DFT results

r2SCAN shifted to the HSE06 gap run on Rb3CaHg2F9 (space group P-3m1) finished: direct absorption onset at α = 1 μm⁻¹ = 4.16 eV, computed blueshift of the absorption onset from the bandgap = 0.20 eV, direct absorption onset at α = 10 μm⁻¹ = 6.02 eV, direct-transition absorption coefficient α(589 nm) = 0.00 per μm, η_max of an ideal 0.5 μm thick solar cell (direct transitions only) = 0.0 %
r²SCAN run on Ca2RuCu3Ge4 (space group P-4m2) finished: elastic tensor component C13 = 79.8 GPa, elastic tensor component C33 = 156 GPa, elastic tensor component C66 = 36.5 GPa
r²SCAN run on SrSiTeO6 (space group P312) finished: ratio of bulk to shear moduli (K/G) = 1.92, longitudinal wave speed cL = 6.52 km s⁻¹, shear wave velocity = 3.61 km s⁻¹, Debye velocity = 4.02 km s⁻¹, Debye temperature = 511 K, theoretical minimum κL = 1.4 W/(m K)
PBEsol+DMFT run on VAu7 (space group I4/mmm) finished: highest long-lived on-site d-electron moment in the paramagnetic (PM) phase = 3.005 μ_B, maximum instantaneous local moment of a d shell = 3.249 μ_B
r2SCAN+rVV10 run on C8H8Cl2O6 (space group P2_1/c) finished: pressure derivative of the band gap = -87.0 meV/GPa, computed hydrostatic deformation potential of the gap (dE_g/dlnV) = 1.35 eV, computed volume deformation potential of the minimum direct band gap = 1.35 eV, hydrostatic bulk modulus = 15.5 GPa
HSE06 run on FrSrSb (space group P4/nmm) finished: computed Eg (direct) = 1.75 eV, computed band gap with SOC = 1.54 eV, computed spin-orbit-corrected direct band-gap energy = 1.58 eV
r2SCAN+rVV10 run on Re(0001)/ilmenite-type MgTiO3(10−14) interface (remark: this method failed a lab check: a work of adhesion's change between two substrates) finished: work of interfacial separation per unit area = 1.42 J m⁻², Wad (capped at 2γ_metal) = 1.42 J m⁻², wetting angle = 124 °
r2SCAN, against HSE06's band edges run on Bi2Ge3O9 (space group P63/m), Co on Ge's site finished: position of the defect's donor level below E_CBM = 4.17 eV, defect-related photoluminescence (PL) peak energy = 1.94 eV, classical barrier for nonradiative carrier capture = 1.10 eV
r²SCAN run on BiAlV2O8 (space group P-3m1) finished: Al quadrupolar coupling magnitude = 2.05 MHz, Al NQR frequency ν_NQR (highest line) = 0.614 MHz, zz component of the V electric-field-gradient tensor in its principal axis system = 1.95 ×10²¹ V/m², quadrupole asymmetry parameter for vanadium = 0.00, V quadrupolar coupling magnitude = 2.45 MHz, V NQR frequency ν_NQR (highest line) = 0.524 MHz
r2SCAN+rVV10 run on MoTaS4 (space group P-6m2) finished: near-Fermi-level density of states (DOS, window half-width ≈ 0.4 eV) = 0.335 states/eV per atom
r²SCAN run on YP5 (space group P2_1/m), (10-1) surface, top layer 2 P, then YP2 finished: surface energy = 0.92 J m⁻²
r²SCAN run on Fe3Ni2Ir (space group Cmmm) finished: mean Bader basin volume V_Bader of Fe = 10.4 Å^3, mean Bader basin volume V_Bader of Ni = 11.7 Å^3, mean Bader basin volume V_Bader of Ir = 16.9 Å^3